[r²SCAN+SOC] Nb2WMoC4 in P3m1: cell volume (8 atoms) = 87.55 Å³
[r2SCAN] Ba2IrNbO6 in P4/mmm: cell volume V (Z = 1) = 134.3 Å³, volume per atom = 13.43 Å³
[PET-MAD-S 1.6 (machine-learned potential)] AlTi2VO8 in I-4: unit cell volume (Z = 2) = 225.1 Å³, volume per atom = 9.379 Å³
[r2SCAN] La5Al2 in Ibam: conventional cell volume = 880.9 Å³, number of atoms in the cell = 28, volume per atom = 31.46 Å³